Simulation summary

| compound | symmetry | case | method | remark | calculated bandgap [eV] |
|---|---|---|---|---|---|
| Rb3Ce2HoS6 | C2/m | - | HSE | 4f levels left out | 2.94 |
| UH₈C₁₄O₆ | C2/m | - | HSE | - | 2.74 |
| Hg₂SeS | P3m1 | - | r2SCAN+rVV10 | - | 0.00 |
| Cs₂SiClBr₅ | I4mm | - | SCAN | - | 2.47 |
| Sr₂Pt₄Si₃ | I-4m2 | -2% biaxial strain in the (100) plane | r²SCAN | - | 0.00 |
| FeRhIr4 | Pmmm | - | r²SCAN | - | 0.00 |
| cesium hexafluorozirconate | P-3m1 | - | optB88-vdW | - | 6.86 |
| K₂Pd₃S₄ | Fmmm | - | HSE | - | 2.02 |
| Rb₂CsNbO₄ | I-4 | - | r²SCAN | - | 3.66 |
| BaPdO₃ | P6₃mc | - | r2SCANh | - | 2.99 |
| Ca₃ZnO₄ | Cmmm | -1.6% uniaxial strain along [001] | optB88-vdW | - | 3.04 |
| K₂RuSnH₆ | Fm-3m | - | HSE | - | 1.18 |
| LiMnTiF₆ | P321 | - | HSE | - | 3.37 |
| In₃ScO₆ | R-3 | on the lattice of Y3ScO6 | DD-r2SCANH | - | 3.36 |
| Ba₂UTaS₆ | R-3m | - | HSE | - | 0.00 |
| Zr₂CoGe | P2₁/m | - | r²SCAN | - | 0.00 |
| Ho₂ZnS₄ | Pnma | - | r²SCAN | 4f levels left out | 2.74 |
| CdIn₂Se₃S | P1 | - | HSE | - | 1.98 |
| RuCuIr2 | Fm-3m | - | LDA (VWN) | - | 0.00 |
| Zr₂Co₂Pd | P4/mbm | - | r²SCAN | - | 0.00 |
| ScAlN₂ | P3m1 | at 10 GPa | GGA-PBEsol | - | 1.57 |
| Ga₂SiS | I-42d | - | HSE | - | 2.12 |
| Fr₂LiDyI₆ | Fm-3m | - | r2SCAN+rVV10 | 4f levels left out | 3.49 |
| RbK₂LaBr₆ | R3 | +1% biaxial strain in the (0001) plane, other dimensions held | r2SCAN+D3(BJ) | - | 4.54 |
| Au₂InBi₂ | P6₃/mmc | at 6 GPa | MS-B86bl | - | 0.00 |
| corundum-type Mg₄Ta₂O₉ | - | - | HSE | - | 6.03 |
| Cs2LiInF6 | Fm-3m | - | HSE | - | 7.71 |
| Ca₂IrPdZn | Cm | - | optPBE-vdW | - | 0.00 |
| Li₂SrIrF₈ | P-1 | - | HSE | - | 2.50 |
| BiSbS₄ | P1 | P1 order with 60% unlike pairs | B1WC | - | 1.72 |
| CuMgSnVO₆ | P-1 | - | r2SCAN+U | - | 0.11 |
| Rb₃VO₃Se | R3c | - | r2SCAN+rVV10 | - | 3.33 |